First-principles data

With PBEsol, we obtain for In3Bi in #225 a conventional cell volume of 440.3 Å³, a number of formula units Z of 4 and a volume per atom of 27.52 Å³.
With r2SCAN+U, we obtain for GdNiO2 in #12 a unit cell volume of 128.5 Å³ and a number of formula units Z of 2.
With r2SCAN+rVV10, we obtain for LiNiF3 in #148 a unit-cell volume (hexagonal axes) of 298.8 Å³, a number of formula units Z of 6 and a volume per atom of 9.960 Å³.
With PBEsol, we obtain for Ge3Sn3N8 in #5 a unit cell volume of 361.4 Å³ and a number of formula units Z of 2.